## NiPt2Au in P4/mmm
DFT (r2SCAN) results
energy above hull (E_hull): 39 meV atom⁻¹
atomization energy per atom: 4.91 eV/atom
DOS at EF: 0.61 per eV per atom
unrenormalized Sommerfeld coefficient γ0: 5.80 mJ/(mol K²)
density: 18.16 g/cc
spin-orbit-corrected formation energy per atom: -0.045 eV/atom

## monoclinic Pa3Be2Si4 in No. 12
DFT (r2SCAN) results
energy above hull (E_hull): 0.0 meV atom⁻¹
atomization energy per atom: 5.57 eV/atom
DOS at EF: 0.80 per eV per atom
unrenormalized Sommerfeld coefficient γ0: 16.92 mJ/(mol K²)
density: 8.65 g/cc
spin-orbit-corrected formation energy per atom: -0.552 eV/atom

## hexagonal HfFeSn in No. 189
DFT (r2SCAN) results
energy above hull (E_hull): 80 meV atom⁻¹
atomization energy per atom: 4.95 eV/atom
DOS at EF: 0.36 per eV per atom
unrenormalized Sommerfeld coefficient γ0: 2.52 mJ/(mol K²)
density: 11.04 g/cc
spin-orbit-corrected formation energy per atom: -0.186 eV/atom

## orthorhombic PuSiPO in No. 26
DFT (r2SCAN) results
energy above hull (E_hull): 566 meV atom⁻¹
atomization energy per atom: 4.84 eV/atom
DOS at EF: 0.57 per eV per atom
unrenormalized Sommerfeld coefficient γ0: 5.36 mJ/(mol K²)
density: 7.10 g/cc
spin-orbit-corrected formation energy per atom: -1.286 eV/atom